Simulation summary

When SrPo in Fm-3m (temperature: 300, carriers: holes, doping: 19) is calculated with r²SCAN, the longitudinal elastic constant supplied to AMSET is 58 GPa.
When AcAs in Fm-3m (temperature: 300, bands: hse06, carriers: holes, doping: 19) is calculated with strained cells' stresses (r²SCAN), the longitudinal elastic constant supplied to AMSET is 118 GPa.
When KTiPSe5 in C2/m is calculated with strained cells' stresses (r²SCAN+rVV10), the longitudinal elastic constant supplied to AMSET is 30 GPa.
We ran strained cells' stresses (r²SCAN) on ScIn3S6 in R3 and found that its longitudinal elastic constant supplied to AMSET is 124 GPa.
We ran strained cells' stresses (r²SCAN+rVV10) on Cd2Se3S in P21 (temperature: 600, bands: hse06, carriers: holes, doping: 19) and found that its longitudinal elastic constant supplied to AMSET is 94 GPa.